Calculated properties

- double perovskite LiBa2ReO6: DFT (r2SCAN) electronic permittivity 4.30, ionic permittivity 20.6, refractive index 2.07, birefringence 0.000, reflectance below the gap 0.122, electronic polarisability 16.8 Å³ per formula unit
- BaMoO4 in P21/m, #11, O vacancy, site 2e at 0.8 0.25 0.79: r²SCAN with HSE06 band edges (remark: further charges may be stable) zero phonon line (hole capture at charge +1) 2.88 eV, relaxation energy (hole capture at charge +1) 0.91 eV, mean phonon energy (hole capture at charge +1) 81 meV, lower bound on the Huang Rhys factor (hole capture at charge +1) 11.3, classical barrier to nonradiative capture (hole capture at charge +1) 1.06 eV, emission peak if radiative (hole capture at charge +1) 1.97 eV
- MgSn2O3 in Pmm2, #25, ultrathin sheet, 2 layers: rVV10 cleavage energy 0.43 J/m2
- CuAu-I ordered InGaAs2, Si substitutional on Ga, in the growth that favours it most: r²SCAN+rVV10 with HSE06 band edges formation energy with Fermi level at valence band top (charge +1) -0.20 eV, formation energy with Fermi level at valence band top (charge 0) 0.50 eV
- HfZrO4 in Pc, #7, Y-Y pair (Y_Hf–Y_Hf), an ordered alloy: PBE0 binding energy (positive if they attract) (Y_Hf(0) + Y_Hf(0) → Y_Hf–Y_Hf(0)) 0.19 eV, binding energy (positive if they attract) (Y_Hf(-1) + Y_Hf(-1) → Y_Hf–Y_Hf(-2)) -0.18 eV
- an amorphous solid of 20.0% Li2O, 80.0% GeO2 by moles: r²SCAN+rVV10 (remark: a learned potential made the glass; this method failed its lab check; its conductivities tend to be low) Allen-Feldman thermal conductivity (100 K) 0.413 W/(m K), Allen-Feldman thermal conductivity (150 K) 0.551 W/(m K), Allen-Feldman thermal conductivity (200 K) 0.641 W/(m K), Allen-Feldman thermal conductivity (250 K) 0.702 W/(m K), Allen-Feldman thermal conductivity (400 K) 0.802 W/(m K), Allen-Feldman thermal conductivity (500 K) 0.835 W/(m K)
- Ba2Ag2Au in Amm2: DFT (r2SCAN) unscreened plasma energy of free electrons 3.23 eV, least unscreened plasma energy over polarisations 3.01 eV, lowest plasmon 7.69 eV, plasmonic quality −ε1/ε2 at 633 nm 0.73, sunlight absorbed by an opaque piece 43 %, daylight through a 10 nm film 50 %
- VBr3 in P-1, #2: r²SCAN+U+rVV10 shear modulus 12 GPa, Young's modulus 29 GPa
- CsCl-type VRu, +1.2% uniaxial strain along [111]: AM05 density of states within about 0.2 eV of the Fermi level 1.616 states/eV per atom, mean Fermi velocity 3.072 10⁵ m/s, energy relative to the unstrained cell 1.672 meV/atom, uniaxial stress, positive in tension 3.459 GPa
- PTeS2 in P1, #1: HSE06+D3(BJ) volume 26.6 Å³/atom
- Na2UPo3 in C2/m, #12: r²SCAN+rVV10 sizes of spin moments (with spin-orbit coupling, U) 2.22 μB
- La4CoBi in C2/m, #12: DFT (r2SCAN) nearest neighbours (La–Co) 2.51 Å, nearest neighbours (La–Bi) 3.50 Å
- DyFe4Al8 in I4/mmm, #139: DFT (r2SCAN) field gradient Vzz (Fe) -2.25 ×10²¹ V/m², field gradient's asymmetry (Fe) 0.22
- K2WBr4Cl2 in C2/m, #12: r²SCAN+U+rVV10 mean spins with what they induce (W) 2 μB
- Er2(CO3)3 in I213, #199: hybrid DFT (HSE06) (remark: 4f levels left out) calculated least direct gap 7.93 eV
- 10H-ZnS, Cu substitutional on Zn, site 2b at 1/3 2/3 0.4: r²SCAN with HSE06 band edges unpaired electrons (charge 0) 1, unpaired electrons (charge -1) 0.00